Computed values

Formula, Symmetry, Theory, Result
K₃LuAs₂, "Ibam, no. 72", r2SCAN+rVV10 shifted to the HSE06 gap, refractive index at long wavelengths 2.33; electronic permittivity 5.45; refractive index at 589 nm 2.71; birefringence at long wavelengths 0.128; birefringence at 589 nm 0.197; onset of direct absorption at 1 per μm 2.35 eV
Cs₃Tm₃NpS₈, "R3̄m, no. 166", r2SCAN+rVV10 shifted to the HSE06 gap, refractive index at long wavelengths 2.10; electronic permittivity 4.41; refractive index at 589 nm 2.18; birefringence at long wavelengths 0.102; birefringence at 589 nm 0.130; Abbe number 18
Li2AgP2O7, C2/c, r2SCAN shifted to the HSE06 gap, refractive index at long wavelengths 1.71; electronic permittivity 2.92; refractive index at 589 nm 1.81; birefringence at long wavelengths 0.027; birefringence at 589 nm 0.128; onset of direct absorption at 1 per μm 2.44 eV
C₃H₇N₁₁O₂, "Cc, no. 9", r2SCAN+rVV10 shifted to the HSE06 gap, refractive index at long wavelengths 1.93; electronic permittivity 3.73; refractive index at 589 nm 2.14; birefringence at long wavelengths 0.589; birefringence at 589 nm 0.869; onset of direct absorption at 1 per μm 2.37 eV
C₁₃H₁₃NO₃, "P2₁, no. 4", r2SCAN+rVV10 shifted to the HSE06 gap, refractive index at long wavelengths 1.73; electronic permittivity 2.98; refractive index at 589 nm 1.76; birefringence at long wavelengths 0.231; birefringence at 589 nm 0.257; Abbe number 27
BiReO₄(OH)₂, "P1, no. 1", r2SCAN shifted to the HSE06 gap+SOC, refractive index at long wavelengths 2.28; electronic permittivity 5.18; refractive index at 589 nm 2.41; birefringence at long wavelengths 0.246; birefringence at 589 nm 0.298; Abbe number 12
Ba3ThSe5S2, Imm2, r2SCAN+rVV10 shifted to the HSE06 gap, refractive index at long wavelengths 2.37; electronic permittivity 5.60; refractive index at 589 nm 2.52; birefringence at long wavelengths 0.103; birefringence at 589 nm 0.109; onset of direct absorption at 1 per μm 2.74 eV
BaCrPuN4, P-1, r2SCAN shifted to the HSE06 gap, refractive index at long wavelengths 2.70; electronic permittivity 7.30; refractive index at 589 nm 3.14; birefringence at long wavelengths 0.472; birefringence at 589 nm 0.896; onset of direct absorption at 1 per μm 1.98 eV
K₂SbO₂(PO₄), "Pnma, no. 62", r2SCAN shifted to the HSE06 gap, refractive index at long wavelengths 1.62; electronic permittivity 2.64; refractive index at 589 nm 1.64; birefringence at long wavelengths 0.030; birefringence at 589 nm 0.031; Abbe number 56
CaAg2CuF6, P21/c, r2SCAN shifted to the HSE06 gap, refractive index at long wavelengths 1.58; electronic permittivity 2.49; refractive index at 589 nm 1.59; birefringence at long wavelengths 0.028; birefringence at 589 nm 0.031; Abbe number 59
Cr₂SeSBr₂, "Pmm2, no. 25", r2SCAN+rVV10 shifted to the HSE06 gap, refractive index at long wavelengths 2.82; electronic permittivity 7.94; refractive index at 589 nm 2.45; birefringence at long wavelengths 0.780; birefringence at 589 nm 0.690; onset of direct absorption at 1 per μm 1.36 eV
LaBi₂IO₈, "Cmmm, no. 65", r2SCAN shifted to the HSE06 gap, refractive index at long wavelengths 2.19; electronic permittivity 4.81; refractive index at 589 nm 2.32; birefringence at long wavelengths 0.120; birefringence at 589 nm 0.168; onset of direct absorption at 1 per μm 2.64 eV
Y₂(SeO₃)₃, "P6₃/m, no. 176", r2SCAN shifted to the HSE06 gap, refractive index at long wavelengths 1.70; electronic permittivity 2.90; refractive index at 589 nm 1.73; birefringence at long wavelengths 0.077; birefringence at 589 nm 0.081; Abbe number 41
NaGa(TeO₃)₂, "Pbca, no. 61", r2SCAN shifted to the HSE06 gap, refractive index at long wavelengths 2.02; electronic permittivity 4.09; refractive index at 589 nm 2.08; birefringence at long wavelengths 0.102; birefringence at 589 nm 0.113; Abbe number 25
CsTlWCl₆, "P312, no. 149", r2SCAN+U+rVV10 shifted to the HSE06 gap, refractive index at long wavelengths 1.87; electronic permittivity 3.49; refractive index at 589 nm 1.91; birefringence at long wavelengths 0.108; birefringence at 589 nm 0.068; onset of direct absorption at 1 per μm 1.29 eV
Ca₂MnSb₂, "Cmc2₁, no. 36", r2SCAN+rVV10 shifted to the HSE06 gap, refractive index at long wavelengths 3.16; electronic permittivity 9.96; refractive index at 589 nm 4.28; birefringence at long wavelengths 0.075; birefringence at 589 nm 0.214; onset of direct absorption at 1 per μm 1.67 eV
Rb₂AgTaS₄, "Fddd, no. 70", r2SCAN+rVV10 shifted to the HSE06 gap, refractive index at long wavelengths 2.10; electronic permittivity 4.42; refractive index at 589 nm 2.20; birefringence at long wavelengths 0.110; birefringence at 589 nm 0.127; Abbe number 14
SrLaMnSbO₆, "Pc, no. 7", r2SCAN+U shifted to the HSE06 gap, refractive index at long wavelengths 2.00; electronic permittivity 4.00; refractive index at 589 nm 2.04; birefringence at long wavelengths 0.018; birefringence at 589 nm 0.019; Abbe number 31
K2C4O2S2·2H2O, P21/c, r2SCAN+rVV10 shifted to the HSE06 gap, refractive index at long wavelengths 2.03; electronic permittivity 4.11; refractive index at 589 nm 2.72; birefringence at long wavelengths 0.702; birefringence at 589 nm 2.035; onset of direct absorption at 1 per μm 1.98 eV
Pa2O4Se, R-3m, r2SCAN shifted to the HSE06 gap, refractive index at long wavelengths 3.00; electronic permittivity 9.00; refractive index at 589 nm 3.64; birefringence at long wavelengths 0.031; birefringence at 589 nm 0.162; onset of direct absorption at 1 per μm 1.93 eV
C13H9NO4, P-1, r2SCAN+rVV10 shifted to the HSE06 gap, refractive index at long wavelengths 2.22; electronic permittivity 4.92; birefringence at long wavelengths 1.285; birefringence at 589 nm 0.844; onset of direct absorption at 1 per μm 1.62 eV; computed onset above band gap 0.04 eV
MgFeRhO₄, "P4₁22, no. 91", r2SCAN+U shifted to the HSE06 gap, refractive index at long wavelengths 2.22; electronic permittivity 4.93; refractive index at 589 nm 2.34; birefringence at long wavelengths 0.008; birefringence at 589 nm 0.013; Abbe number 10
KLiHfCl6, P-31c, r2SCAN+rVV10 shifted to the HSE06 gap, refractive index at long wavelengths 1.71; electronic permittivity 2.93; refractive index at 589 nm 1.74; birefringence at long wavelengths 0.004; birefringence at 589 nm 0.005; Abbe number 35
BaAg₃F₆, "Cmmm, no. 65", r2SCAN shifted to the HSE06 gap, refractive index at long wavelengths 1.96; electronic permittivity 3.83; refractive index at 589 nm 1.01; birefringence at long wavelengths 0.226; birefringence at 589 nm 0.459; onset of direct absorption at 1 per μm 1.42 eV
NH₄SbF₆, "C2/c, no. 15", r2SCAN+rVV10 shifted to the HSE06 gap, refractive index at long wavelengths 1.45; electronic permittivity 2.09; refractive index at 589 nm 1.45; birefringence at long wavelengths 0.008; birefringence at 589 nm 0.009; Abbe number 92
Cs₂TiF₆, "P3̄m1, no. 164", r2SCAN shifted to the HSE06 gap, refractive index at long wavelengths 1.55; electronic permittivity 2.41; refractive index at 589 nm 1.56; birefringence at long wavelengths 0.016; birefringence at 589 nm 0.017; Abbe number 62
CmAt₂, "R3m, no. 160", r2SCAN+rVV10 shifted to the HSE06 gap, refractive index at long wavelengths 2.78; electronic permittivity 7.71; refractive index at 589 nm 2.97; birefringence at long wavelengths 0.300; birefringence at 589 nm 0.587; onset of direct absorption at 1 per μm 1.60 eV
Rb₂UF₈, "Imm2, no. 44", r2SCAN shifted to the HSE06 gap+SOC, refractive index at long wavelengths 1.59; electronic permittivity 2.53; refractive index at 589 nm 1.62; birefringence at long wavelengths 0.045; birefringence at 589 nm 0.049; Abbe number 24
RbLi₂ScSb₂, "P3̄m1, no. 164", r2SCAN+rVV10 shifted to the HSE06 gap, refractive index at long wavelengths 3.32; electronic permittivity 11.0; refractive index at 589 nm 3.08; birefringence at long wavelengths 0.553; birefringence at 589 nm 0.439; onset of direct absorption at 1 per μm 1.14 eV
Cs2TiPo3O12, R-3m, r2SCAN shifted to the HSE06 gap, refractive index at long wavelengths 2.27; electronic permittivity 5.16; refractive index at 589 nm 2.72; birefringence at long wavelengths 0.183; birefringence at 589 nm 0.230; onset of direct absorption at 1 per μm 2.07 eV
Cr₃SeBr₇, "P3m1, no. 156", r2SCAN+U+rVV10 shifted to the HSE06 gap, refractive index at long wavelengths 2.31; electronic permittivity 5.32; refractive index at 589 nm 2.52; birefringence at long wavelengths 0.126; birefringence at 589 nm 0.177; onset of direct absorption at 1 per μm 2.64 eV
BaBiPuO6, P-31c, r2SCAN shifted to the HSE06 gap, refractive index at long wavelengths 2.23; electronic permittivity 4.96; refractive index at 589 nm 2.39; birefringence at long wavelengths 0.287; birefringence at 589 nm 0.397; Abbe number 7.2